Mg2La2Sb2N in I4/mmm, neutral interstitial La (La_i), 35-atom simulation cell by r²SCAN -> D(E) averaged from about 0.4 eV below to about 0.4 eV above E_F 0.389 states/eV per atom
weberite-type La3TaO7, La vacancy hopping, ion charge: 3, path: the easiest by r2SCAN on a learned potential's paths -> activation barrier for hopping 1.77 eV
Sc2AuZn in P4/mmm by r²SCAN (remark: metallic, and in good metals electrons carry most of the heat) -> Pugh ratio (K/G) 1.93, longitudinal wave velocity 4.60 km/s, transverse sound velocity 2.55 km/s, average acoustic velocity 2.84 km/s, Debye temperature T_D 318 K, κ_ph,min 0.76 W/mK
PtSn2Nb2S10 in P-3m1 by r2SCAN+D3(BJ) -> atomic volume 20.7 Å³/atom
Y2InSe in R-3m by r2SCAN+rVV10 -> atomic volume 26.3 Å³/atom
Sr2BiI in Fd-3m, temperature: 900, bands: hse06, carriers: electrons, doping: 19 by derived from AMSET without the carriers' screening of phonons (r2SCAN's bands fitted to HSE06's, with spin-orbit coupling), and from the phonons' Boltzmann equation (r2SCAN+rVV10) -> maximum n-type thermoelectric figure of merit at 900 K (κ_L scaled from 300 K) 1.09
Ag6Al5 in Cm by r2SCAN-L -> D(E) averaged from about 0.4 eV below to about 0.4 eV above E_F 0.318 states/eV per atom
D019 Mg3Sn by r²SCAN -> EFG tensor eigenvalue V_zz for Mg -0.36 ×10²¹ V/m², η of the EFG at Mg 0.13, unsigned quadrupole coupling constant (QCC) of Mg 1.71 MHz, maximum magnesium nuclear quadrupole resonance (NQR) frequency 0.512 MHz, EFG tensor eigenvalue V_zz for Sn 1.93 ×10²¹ V/m², η of the EFG at Sn 0.00
Ni2AuSn4 in R-3m by N12 -> D(E) averaged from about 0.2 eV below to about 0.2 eV above E_F 0.381 states/eV per atom
Bi3Pt3O11 in Pn-3 by r²SCAN -> C11 265 GPa, C12 109 GPa, C44 56.4 GPa
Nb2S9 in P-1 by r2SCAN + SOC (remark: The undoped crystal's own electrons and holes change the coefficient by 10 μV/K or more up to 10¹⁸ per cm³ at 900 K, and the second set's often at heavier doping and lower temperature too. Those values hang on the gap, and on giving electrons and holes the same relaxation time. r2SCAN usually makes a gap too narrow. HSE06 gives these bands a gap of 2.04 eV) -> S (undoped, 600 K) -471 uV/K, S (undoped, 900 K) -331 uV/K
β-Zn2P2O7 in C2/m, In substitutional on Zn (InZn) by r2SCAN with HSE06 band edges -> E_ZPL (hole capture, initial charge -1) 4.47 eV, E_rel (h⁺ capture at q = -1) 1.64 eV, mean phonon energy ħω for hole capture at q = -1 57 meV, classical barrier height E_b for nonradiative h⁺ capture at q = -1 1.21 eV, free-to-bound emission peak (radiative hole capture, initial q = -1) 2.83 eV, emission FWHM at 300 K for hole capture in charge state -1 0.80 eV
SrNbRuAs2 in I-4m2 by r²SCAN -> EFG tensor eigenvalue V_zz for As 8.63 ×10²¹ V/m², η of the EFG at As 0.40, unsigned quadrupole coupling constant (QCC) of As 64.9 MHz, maximum arsenic nuclear quadrupole resonance (NQR) frequency 33.3 MHz
Ca2Fe2TaN5 in R-3m by r²SCAN -> maximum local magnetic moment 3.25 μB, saturation magnetic polarisation J_s 0.00 T, magnitude of the spin polarization at the Fermi level 0.00 %, energy by which FM order is favored over the best competing order -113 meV per magnetic atom
Fe4Pt in I4/m, (121)-oriented surface by r²SCAN -> γ_surf 2.27 J m-2
Rb2(C6HO4Cl2)2(C6H2O4Cl2)·6H2O in P-1, N substitutional on O (NO), Wyckoff 2i, x = 0.11, y = 0.37, z = 0.54, at equilibrium with the decomposition phases by r2SCAN+rVV10 with HSE06 band edges (remark: further charges may be stable) -> E_form (E_F at midgap) 1.36 eV
Ti6GaSb in Pm-3 by r²SCAN -> average Bader volume of Ti 14.1 Å³, average Bader volume of Ga 23.7 Å³, average Bader volume of Sb 28.0 Å³
Hf4Ni3Au in Pm by HISS -> D(E) averaged from about 0.2 eV below to about 0.2 eV above E_F 0.409 states/eV per atom
WPO5 in P2_12_12_1 by r2SCAN+U -> specific heat c_v at 298 K 0.394 J g⁻¹ K⁻¹
Ti5Ge4 in Pnma by r²SCAN -> bulk resistivity times mean free path along the axis where the product is largest 40.2 ×10⁻¹⁶ Ω m²
Sc4In2O9 in P-3c1, H interstitial (H_i), optimal growth conditions for forming the defect by r2SCAN with HSE06 band edges -> formation energy in the +1 charge state with the Fermi level at the valence band maximum -1.86 eV, formation energy in the -1 charge state with the Fermi level at the valence band maximum 6.11 eV
TlNiCl3 in P6_3/mmc by HSE06 -> calculated smallest direct gap 4.29 eV, calculated energy gap including spin-orbit interaction 4.17 eV
CaSn(BO3)2 in R-3, neutral missing Sn atom (VSn), Sn-rich conditions by r²SCAN -> formation energy without structural relaxation 13.26 eV, Δμ_tot 2 μB
CoAuSn4 in P4/mmm by PBEsol -> lowest zone-center optical phonon frequency (negative if imaginary) 61.46 1/cm, ab-plane electron-phonon resistivity at 300 K 17.84 μΩ cm, c-axis electron-phonon resistivity at 300 K 16.89 μΩ cm, electron-phonon coupling parameter 0.344, average distance an electron travels between collisions at 300 K 8.961 nm